formula; space group; case; theory; remark; result
La2ReO5; I4/m; -; HSE06 hybrid DFT; without LO-TO splitting; highest phonon wavenumber at q = 0 (without LO–TO splitting) 791 cm^-1
BaSr2GaO4F; I4/mcm, no. 140; neutral O vacancy, O-rich conditions; r2SCAN meta-GGA; -; "unrelaxed E_form 5.63 eV; total moment difference (final − initial) 0.0 μB"
Sc2RhGa2; C2/m, no. 12; -; r2SCAN meta-GGA; -; "spectral width of the hyperbolic regime 0.00 eV; mean ε2 over 800–2500 nm (interband only, no Drude term) 33"
K2CdSnS4; I-4, no. 82; at p = 0.5 GPa; HISS+SOC; -; calculated minimum vertical band gap 3.374 eV
Sr2Cu2IrO5; P2/m; -; r2SCAN meta-GGA; -; enthalpy of formation -1.4 eV/atom
nitrogen trifluoride (01-12) surface; P-3, no. 147; -; r²SCAN+rVV10; -; surface energy γ 0.1 J m-2
dolomite-type SrSn(BO3)2; -; -; HSE06 with spin-orbit coupling; -; "electron density-of-states effective mass on the n side 0.69 m₀; calculated offset of the lowest direct gap above the band gap 0.51 eV"
Ta2AgAl5; P4/mmm, no. 123; -; DFT (PBEsol); -; "elastic stiffness constant C33 221.0 GPa; elastic stiffness constant C44 81.59 GPa; ν (Hill average) 0.269; vL (polycrystal) 5.514 km s⁻¹; polycrystalline shear wave velocity 3.100 km s⁻¹; θD from elastic constants 406.5 K"
Ba2PtSbN; P4/mmm; -; r²SCAN+rVV10; -; "plasma frequency 4.29 eV; RMS Fermi velocity 8.58 ×10⁵ m/s; ρ0 × λ 23.0 ×10⁻¹⁶ Ω m²; lowest Drude plasma frequency 0.77 eV; largest principal plasma frequency 7.35 eV; resistivity × MFP along the best axis 7.88 ×10⁻¹⁶ Ω m²"
β-silicon nitride; -; K_i migration, singly positive; HSE06 hybrid DFT; this method missed its lab check; migration barrier along [0 0 1] 0.09 eV
ordered HfSi0.5Ge0.5; P4/mmm, no. 123; -; DFT-LDA; -; V/N 19 Å^3/atom
ordered Sn2HgS1.5Te1.5; Pm, no. 6; -; DFT (PBEsol); -; enthalpy of formation -0.3 eV/atom